Simulation summary

With r2SCAN+rVV10, we obtain for monoclinic Ag2PuBr6 (#14) a Bader partial charge averaged over Ag sites of 0.54 e, a Bader partial charge averaged over Pu sites of 2.04 e and a Bader partial charge averaged over Br sites of -0.52 e.
Calculations on cubic Hg3Te2Br2 (#199) with DD-r2SCANH with spin-orbit coupling yield a smallest vertical gap relative to the band gap E_g, both from DD-r2SCANH of 0.05 eV.
Calculations on orthorhombic Ca3Ni4As4 (#71) with r2SCAN, from the optical spectrum yield a plasma frequency ω_p of the free electrons of 3.53 eV.
With DFT-r2SCAN, we obtain for hexagonal Ti5CuSb3 (#193) a CIELAB lightness L* of 74, a CIELAB a* of 1, a color parameter b* of 8 and a CIELAB chroma C* of 8.
With r2SCAN+D3(BJ)-ATM, we obtain for Sr2InNbO6 (P21/c) (remark: doubtful: it includes the strain energy of another functional's geometry) a formation energy from the elements of -2.9 eV per atom.
With DFT-r2SCAN, we obtain for hexagonal RaPd5 (#191) an incompressibility of 107 GPa.
With DFT-r2SCAN, we obtain for Ta4VS8 (P63/mmc) (remark: metallic, and in good metals electrons carry most of the heat) a K/G of 1.31, a longitudinal sound velocity v_L of 4.99 km/s, a transverse sound velocity of 3.07 km/s, a mean sound speed of 3.39 km/s, a θ_D of 385 K and a κ_min of 0.90 W/m·K.
With r2SCAN with HSE06 band edges, we obtain for Sn on In's site in calcite-type InBO3 (R-3c) (in the growth that favours it most) (remark: further charges may be stable) a defect formation enthalpy with the Fermi energy at midgap of -0.72 eV.
With DFT-r2SCAN, we obtain for orthorhombic Zr3PdPt2Zn2Al (#38) a shear modulus of 55.4 GPa, a tensile modulus of 148 GPa, a transverse contraction ratio of 0.34, a mass per unit volume of 9.82 g/cm^3, a bulk modulus of elasticity of 154 GPa and an elastic anisotropy (universal index) of 0.87.
Calculations on hexagonal ScAl3C3 (0001) on hexagonal InGaO3 (0001) with r2SCAN+rVV10 with HSE06 band edges yield a valence band offset of ScAl3C3 with respect to InGaO3 of 3.37 eV and a conduction band offset of ScAl3C3 with respect to InGaO3 of 0.800 eV.
With DFT-r2SCAN, we obtain for tetragonal CrNi9Sn2 (#123) a NN Cr–Ni separation of 2.47 angstrom, a d_NN(Ni–Ni) of 2.47 angstrom and a NN Ni–Sn separation of 2.58 angstrom.
With DFT-r2SCAN, we obtain for SrCaRu2Si2 (P4mm) an imaginary part of the interband dielectric function at 3 eV of 8.4 and an imaginary part of the interband dielectric function at 5 eV of 7.1.
Calculations on orthorhombic Ba2FeTe3 (#62) with r2SCAN+rVV10 yield a calculated lowest direct bandgap of 0.64 eV and a calculated SOC-corrected band gap of 0.63 eV.
Calculations on Zn substituting for Ga in Na3GaF6 (R-3) (1 in 4) with BEEF-vdW yield a total spin moment per cell of 1 Bohr magnetons and a maximum spin magnetic moment on a single atom of 0.241 Bohr magnetons.
With rVV10, we obtain for monoclinic HfTeSe (#12) (-0.75% biaxial strain in the (100) plane) a lowest zone-centre optic mode frequency (negative when imaginary) of 53.65 1/cm.
Calculations on a F_{O} center in hexagonal BaSi4O9 (#188) (site 6k at 0.4 0.26 0.25, in the growth that favours it most) with r2SCAN with HSE06 band edges yield a defect formation enthalpy with the Fermi energy at midgap of 1.74 eV.
Calculations on orthorhombic BaMgS2 (#63) with r2SCAN+rVV10 yield an energy above the convex hull of 23 meV per atom, an E_coh of 4.60 eV per atom and a mass per unit volume of 3.60 g/cm^3.
With DFT-r2SCAN, we obtain for thio-LISICON Li4GeS4 an upper limit of the phonon spectrum of 487 1/cm, a zone-center wavenumber ν_LO of the highest longitudinal mode of 487 1/cm, a mean phonon frequency of 256 1/cm, a Debye temperature θ_D from the average phonon frequency of 491 K, a max. phononic bandgap width of 6 1/cm and a zero-point energy of 47.6 meV per atom.
Calculations on cubic Mg2FeH6 (#225) with DFT-HSE06 yield a calculated lowest direct bandgap of 4.25 eV and a calculated SOC-corrected band gap of 4.22 eV.
With rev-vdW-DF2, we obtain for K2NiF4-type Ca2SiO4 (I4/mmm) (+4.5% shear strain between [001] and [100]) (remark: without LO-TO splitting) a highest Γ-point phonon frequency of 736 1/cm.
With DFT-r2SCAN, we obtain for SrCaGaAl (Amm2) a calculated bandgap energy of 0.0 eV.
With r2SCAN+SOC, we obtain for tetragonal BiCrGeO6 (#102) a m_orb(Cr) for M ∥ c of -0.029 Bohr magnetons and a Cr orbital magnetic moment (spin quantization axis along a) of -0.030 Bohr magnetons.
With r2SCAN+rVV10, we obtain for the (110) rock-salt LaSb surface (LaSb termination above LaSb) an isotropic surface stress f (tensile positive) of 0.8 N/m.
With DFT-HSE06, we obtain for Cu substituting for Pt (4-fold site) in Ca2TiPt3Si4 (C222) (1 in 9) a density of states within about 0.4 eV of the Fermi energy of 0.344 states/eV per atom.
Calculations on monoclinic Sr3Zn2Ge4 (#12) with DFT-r2SCAN yield a superconducting gap parameter Δ of 0.019 meV, a London magnetic penetration depth of 100 nm, a ξ of 4100 nm, a renormalized Sommerfeld coefficient γ_0(1 + λ_ep) of 5.4 mJ/(K² mol of formula units), a N(E_F) for both spins of 0.19 per eV per atom and a free-carrier plasma frequency of 2.3 eV.
Calculations on orthorhombic DyRuSi2 (#63) with DFT-r2SCAN yield a mass per unit volume of 7.58 g/cm^3, a decomposition energy (negative if stable) of 40 meV per atom and a DOS(E_F) of 0.39 per eV per atom.
With DFT-r2SCAN, we obtain for tetragonal Ba2Nb7H2O8 (#139) a formation energy from the elements of -2.1 eV per atom.
With PET-MAD-S 1.6 (machine-learned potential), we obtain for orthorhombic LaIr2SiGe (#24) a transverse sound velocity v_t of the polycrystalline aggregate of 2.155 km/s and a Debye temperature from elastic wave velocities of 273.7 K.
Calculations on tetragonal Sr2Pt3Zn4Sn (#115) with DFT-r2SCAN yield a mean atoms-in-molecules (AIM) basin volume for Sr of 18.2 Å³, a mean atoms-in-molecules (AIM) basin volume for Pt of 27.1 Å³, a mean atoms-in-molecules (AIM) basin volume for Zn of 15.3 Å³ and a mean atoms-in-molecules (AIM) basin volume for Sn of 23.6 Å³.
With DFT-r2SCAN, we obtain for cubic GdNi4In (#216) a formation energy from the elements of -0.3 eV per atom.
Calculations on trigonal RbNaNpF6 (#163) with DFT-r2SCAN yield a Np-projected spin moment magnitude from a calculation with spin-orbit coupling of 2.45 Bohr magnetons.
Calculations on rhombohedral CrCl3 (0001) on hexagonal GaS (0001) with r2SCAN+rVV10 with HSE06 band edges yield a valence band offset of CrCl3 with respect to GaS of -2.39 eV and a conduction band offset of CrCl3 with respect to GaS of -0.76 eV.